DFT results

We ran DFT (r2SCAN) on LiSrB3S6 in #9 and found that its NLO coefficient d_powder is 3.19 pm/V, its d_max for E(2ω) ∥ E(ω) is 4.86 pm/V and its Miller δ is 0.110 pm/V.